Simulation summary

Calculations on Rb$_2$FeSe$_2$ (Ibam, orthorhombic) with r2SCAN meta-GGA yield a cell volume V of 638.5 Å³, a number of formula units Z of 4 and a volume per atom of 31.93 Å³.

With PET-OMAD-S (machine-learned potential), we obtain for YScNb3C4 (Cm) a cell volume V (18 atoms) of 239.0 Å³.

Calculations on NbW$_4$TiC$_6$ (P$\bar{6}$m2, hexagonal) with r2SCAN meta-GGA yield a cell volume V (Z = 1) of 127.6 Å³.

With DFT-LDA, we obtain for CaY$_2$O$_4$ (Fd$\bar{3}$m, cubic) a cell volume V (56 atoms) of 849.9 Å³.

With DFT (PBEsol), we obtain for CsZnAs (P$\bar{6}$m2, hexagonal) a cell volume V (3 atoms) of 89.07 Å³ and a volume per atom of 29.69 Å³.

With SevenNet-l3i5 (machine-learned potential), we obtain for Mo$_4$FeCoB$_4$ (P4/m, tetragonal) a cell volume V of 105.1 Å³ and a number of formula units Z of 1.

With r2SCAN meta-GGA, we obtain for Ta3W2Nb (P4/mmm) a cell volume V of 103.3 Å³, a number of formula units Z of 1 and a volume per atom of 17.21 Å³.

Calculations on WCo$_4$Rh$_4$ (Cm, monoclinic) with DFT (PBEsol) yield a cell volume V of 222.7 Å³, a number of formula units Z of 2 and a volume per atom of 12.37 Å³.

Calculations on Mo3B (Cmcm) with r2SCAN meta-GGA yield a cell volume V (Z = 4) of 210.2 Å³.

With rVV10, we obtain for NiNb$_2$S$_4$Se$_2$ (C2/m, monoclinic) a cell volume V (Z = 2) of 366.5 Å³ and a volume per atom of 20.36 Å³.

With GFN1-xTB (tight binding), we obtain for Sn$_2$CSi$_5$ (Cm, monoclinic) a cell volume V (16 atoms) of 337.1 Å³.

Calculations on Ba$_2$RhPdIn$_6$ (Immm, orthorhombic) with r2SCAN meta-GGA yield a cell volume V (20 atoms) of 562.8 Å³ and a volume per atom of 28.14 Å³.

Calculations on cubic Yb$_4$As$_3$ with r2SCAN+rVV10 yield a cell volume V of 658.0 Å³ and a number of formula units Z of 4.

With r2SCAN meta-GGA, we obtain for SrCaSn$_2$O$_6$ (P4/mmm, tetragonal) a cell volume V of 132.4 Å³ and a number of formula units Z of 1.

Calculations on Sc$_2$SSe$_2$ (R3m, rhombohedral) with HSE06+D3(BJ) yield a cell volume V (hexagonal axes, Z = 3) of 330.2 Å³ and a volume per atom of 22.01 Å³.

Calculations on Co$_7$Ni$_3$ (Amm2, orthorhombic) with r2SCAN meta-GGA yield a cell volume V of 213.8 Å³ and a number of formula units Z of 2.